Computed values

Calculations on tetragonal Li6BN2H3 [I4/mmm] with r²SCAN yield a ΔEf of -0.6 eV/atom.